DFT results

[r²SCAN] K2 Mg1 O7 V2 (space group P42/mnm): 298 K rms displacement ⟨u_c²⟩^(1/2) of potassium atoms = 0.132 Å, rms thermal displacement of K atoms normal to the c axis at 298 K = 0.181 Å, 298 K rms displacement ⟨u_c²⟩^(1/2) of magnesium atoms = 0.120 Å, rms thermal displacement of Mg atoms normal to the c axis at 298 K = 0.103 Å, 298 K rms displacement ⟨u_c²⟩^(1/2) of vanadium atoms = 0.102 Å, rms thermal displacement of V atoms normal to the c axis at 298 K = 0.098 Å
[BLYP] B3 Mg2 (space group C2/m) (remark: doubtful: the cell's symmetry or starting geometry may have kept it from a lower structure): formation energy per atom = 0.37 eV per atom
[WC] Mg2CdSn2S5 (space group R3m): theoretical Eg = 0.44 eV
[AM05] C15 TiCr2: density of states within about 0.4 eV of the Fermi energy = 0.664 states/eV per atom
[r²SCAN] RbNa2BN2 (space group I4/mmm): energy above the convex hull = 0.0 meV/atom, cohesion energy = 3.76 eV per atom, ρ = 3.00 g/cm^3
[HSE06+D3(BJ)] Ga3 K3 S3 Se1 Te2 (space group P31m): density of states within about 0.4 eV of the Fermi energy = 0.607 states/eV per atom
[r²SCAN+D3(BJ)] Ag15P4S16Cl3 (space group I-43d), -3% biaxial strain in the (110) plane (remark: doubtful: the cells may differ in a second way, such as a distortion that only some of them made, so their differences needn't come from the stated change): theoretical minimum vertical band gap = 1.787 eV
[r²SCAN] Ag1 Cu3 (space group C2/m), -1.2% biaxial strain parallel to (001): density of states within about 0.2 eV of the Fermi energy = 0.268 states/eV per atom, avg. Fermi velocity vF = 10.98 10⁵ m/s, E(ε) − E(0) = 1.571 meV/atom, mean biaxial stress (tension positive) = -1.629 GPa
[r²SCAN shifted to the HSE06 gap] Ba3 O5 Sn1 (space group I4/mcm): refractive index n (λ → ∞) = 1.92, electronic contribution to the dielectric constant = 3.70, n(589 nm) = 1.96, long-wavelength birefringence = 0.006, Δn(589 nm) = 0.006, Abbe value = 31
[r²SCAN+rVV10] single-layer germanium monosulfide/niobium nitride (100) (remark: the sheet didn't stay whole): equilibrium interlayer distance deq = 2.608 Å, contact work function = 3.212 eV, shift of the vacuum level caused by the 2D overlayer = 0.643 eV
[r²SCAN] N4 Sc5 (space group C2/m): net spin moment = 0.00 μB per atom
[PBEsol, with HSE06's band energies] LiPN2 (space group I-42d): acoustic phonon contribution to electron resistivity (to the nearest 5%) = 15 %, momentum relaxation time τm of electrons = 75 fs, mobility of electrons along the most favourable axis, calculated with full matrix elements = 310 cm²/Vs, magnitude of the thermoelectric power α for electron doping of 10¹⁸ cm⁻³ within that model = 340 μV K⁻¹, HSE06 electron DOS effective mass = 0.44 mₑ, basal-plane electron mobility (tetragonal, trigonal or hexagonal crystal) = 300 cm²/Vs
[r²SCAN] F1 K2 O10 Sc1 Si4 (space group I4/m), absolute temperature 300 K: frequency ω at which the normalized cumulative κL of 100 nm grains reaches 90% = 437 1/cm
[PET-OMAD-S (machine-learned potential)] Ga7N3P3As (space group Imm2): Voigt–Reuss–Hill shear modulus = 55.41 GPa, VRH Young's modulus = 141.8 GPa, Hill-averaged Poisson ratio = 0.279, calculated Vickers hardness (empirical relation) = 8.367 GPa, isotropic aggregate VP = 5.951 km/s, polycrystalline transverse sound velocity = 3.293 km/s
[PET-OMat-S+D3(BJ) (machine-learned potential)] Cl2 O2 S1 (space group Fdd2), external pressure of 4 GPa: lowest Γ-point phonon frequency excluding acoustic modes (imaginary reported as negative) = -68.31 1/cm
[r²SCAN with hybrid band edges] gallium nitride covered by a-Ta0.8Y0.2O2.3 (remark: a learned potential made the glass): hole tunneling barrier = 1.093 eV
[r²SCAN with HSE06 band edges] orthorhombic perovskite LaTmO3, Mg substitutional on Tm, at the chemical potential limit most favorable to the defect: formation energy (charge +1, Fermi level at VBM) = 1.08 eV, formation energy (charge 0, Fermi level at VBM) = 1.80 eV, formation energy (charge -1, Fermi level at VBM) = 2.65 eV
[PBEsol+DMFT at 600 K with U = 6.5 eV] Mg2 O3 Ti1 (space group Immm), u: 6.5, double counting: following, bands: pbesol, kelvin: 600: percentage of magnetic-ion-derived states at the poorer edge of the DMFT gap Eg, reported as 0 if Eg is zero or set by a wide band = 91 %
[r²SCAN+rVV10] Cl8 I3 Sb1 (space group P-1): barycentre of the filled part of the Cl 3p band referenced to the valence band edge Ev = -2.49 eV
[HSE06] Al2 B2 O7 Sn1 (space group R32): theoretical minimum direct band gap = 5.18 eV, theoretical E_gap with SO coupling = 5.00 eV, theoretical min. direct gap (incl. SOC) = 5.13 eV
[r²SCAN] Ga8 Sr3 Zn3 (space group C2/m): optical absorption per unit volume of a small spherical particle in water between 400 and 700 nm = 14 μm²/μm³, optical absorption per unit volume of a small spherical particle in water between 700 and 1350 nm = 3.8 μm²/μm³
[r²SCAN+rVV10] Cs1 Se3 Ti1 (space group P-1): Ti NQCC (absolute value) = 12.6 MHz, highest nuclear quadrupole resonance frequency of titanium = 2.56 MHz
[r²SCAN+U] Fe1 Mg30 Ni1 O32 (space group P4/mmm): electric field gradient Vzz at Ni = 0.35 ×10²¹ V/m², η of the EFG at Ni = 0.00, Ni NQCC (absolute value) = 1.36 MHz, highest nuclear quadrupole resonance frequency of nickel = 0.678 MHz, electric field gradient Vzz at Fe = 18.2 ×10²¹ V/m², η of the EFG at Fe = 0.00
[HSE06] zinc-blende GaAs (space group F-43m), Si on As's site next to a vacancy of Ga (remark: Si_As–v_Ga can rearrange into a lower defect; shallow levels aren't counted): lowest stable q = -3 e